First-principles data

We ran PBEsol on the cubic CrRh$_3$(311) surface [Pm-3m] (5.6 Å slab) and found that its net moment is 0.40 μB per atom.

We ran r2SCAN on monoclinic Sr$_2$Zn$_3$(PO$_4$)$_2$(TeO$_3$)$_2$ [P2$_1$/c] and found that its energy above hull is 0.0 meV/atom, its cohesive energy is 4.76 eV/atom, its density is 4.83 g/cm³ and its formation energy with spin-orbit coupling is -2.185 eV/atom.

We ran r2SCAN on Ba2CaAu4Sn3 [P-4m2] and found that its unscreened plasma energy of free electrons is 3.54 eV, its least unscreened plasma energy over polarisations is 2.97 eV, its lowest plasmon is 10.75 eV, its sunlight absorbed by an opaque piece is 45 %, its daylight through a 10 nm film is 27 % and its width of hyperbolic range is 0.00 eV.

We ran r2SCAN on monoclinic Na$_2$NdBiS$_4$ [P2/m] (remark: 4f levels left out) and found that its energy above hull is 0.0 meV/atom, its density is 4.53 g/cm³ and its formation energy with spin-orbit coupling is -1.441 eV/atom.

When the NiAs-type CuSn(10-11) surface (Sn termination above Cu) is calculated with r2SCAN, the work function is 4.40 eV.

We ran r2SCAN on tetragonal Zr$_2$FeIr$_9$ [P4/mmm] (remark: metallic, and in good metals electrons carry most of the heat) and found that its bulk over shear modulus is 1.87, its longitudinal sound speed is 5.26 km/s, its transverse sound speed is 2.94 km/s, its mean sound speed is 3.27 km/s, its Debye temperature is 396 K and its minimum lattice thermal conductivity is 1.0 W/(m K).

When TlSi3As3 [Pbam] is calculated with r2SCAN+rVV10, the energy above hull is 0.0 meV/atom, the cohesive energy is 3.81 eV/atom, the density is 4.97 g/cm³ and the formation energy with spin-orbit coupling is -0.082 eV/atom.

We ran r2SCAN+rVV10 on CrTaTe₄ (chromium tantalum telluride) [C2/m] and found that its electrons per atom (filled shells, Cr 3d) is 4.9, its band centre from the Fermi level (filled shells, Cr 3d) is -2.34 eV, its electrons per atom (filled shells, Ta 5d) is 3.9, its band centre from the Fermi level (filled shells, Ta 5d) is -3.09 eV, its electrons per atom (filled shells, Te 5s) is 1.8 and its band centre from the Fermi level (filled shells, Te 5s) is -11.41 eV.

When TiPdSi [Pnma] is calculated with r2SCAN, the elongation of the equilibrium shape is 1.06, the flatness of the equilibrium shape is 1.01, the share of the equilibrium shape on its main form of face is 30 %, the mean surface energy of the equilibrium shape is 2.04 J/m², the formation energy of a 5 nm particle is -0.632 eV per atom and the sphericity of the equilibrium shape is 0.95.

We ran PBEsol on tetragonal EuCuCoP$_2$ [I-4m2] and found that its lowest optical phonon at the zone centre (negative if imaginary) is 130.3 cm⁻¹.

When the (013) surface of Hf2Si [Fddd] is calculated with r2SCAN, the work function is 4.16 eV.

When NdNi2P2 [I4/mmm] is calculated with r2SCAN (remark: metallic, and in good metals electrons carry most of the heat), the bulk over shear modulus is 1.59, the longitudinal sound speed is 5.92 km/s, the transverse sound speed is 3.46 km/s, the mean sound speed is 3.84 km/s, the Debye temperature is 466 K and the minimum lattice thermal conductivity is 1.2 W/(m K).